## YInS2 (R3m)
HSE06 + spin-orbit coupling results
σ/τ (undoped, 900 K): 0.0011 ×10¹⁸ per Ω m s

## Cs₂PdC₂ (P3̄m1)
r2SCAN + spin-orbit coupling results
σ/τ (undoped, 900 K): 0.00036 ×10¹⁸ per Ω m s

## GaSe2 (P-1)
r2SCAN + spin-orbit coupling results
remark: The undoped crystal's own electrons and holes change the coefficient by 10 μV/K or more up to 10¹⁸ per cm³ at 600 K and up to 10¹⁹ at 900 K, and the second set's often at heavier doping and lower temperature too. Those values, of which some even have their sign reversed, hang on the gap, and on giving electrons and holes the same relaxation time. r2SCAN usually makes a gap too narrow. HSE06 gives these bands a gap of 1.34 eV
largest principal value of the undoped σ/τ tensor at 600 K: 0.015 ×10¹⁸ per Ω m s
largest principal value of the undoped σ/τ tensor at 900 K: 0.30 ×10¹⁸ per Ω m s
σ_2/τ (undoped, 600 K): 0.0057 ×10¹⁸ per Ω m s
σ_2/τ (undoped, 900 K): 0.097 ×10¹⁸ per Ω m s
smallest eigenvalue of the σ/τ tensor at zero doping and 600 K: 0.0022 ×10¹⁸ per Ω m s
smallest eigenvalue of the σ/τ tensor at zero doping and 900 K: 0.041 ×10¹⁸ per Ω m s

## Ca2ZnBi2 (Cmc21)
HSE06 + spin-orbit coupling results
c-axis electrical conductivity per relaxation time σ/τ of the undoped material at room temperature: 4.0 ×10¹⁸ per Ω m s
c-axis electrical conductivity per relaxation time σ/τ of the undoped material at 600 K: 5.0 ×10¹⁸ per Ω m s
c-axis electrical conductivity per relaxation time σ/τ of the undoped material at 900 K: 6.4 ×10¹⁸ per Ω m s

## Mg₂ScNbN₄ (P2/m)
HSE06 + spin-orbit coupling results
σ/τ (undoped, 600 K): 0.00013 ×10¹⁸ per Ω m s
σ/τ (undoped, 900 K): 0.0089 ×10¹⁸ per Ω m s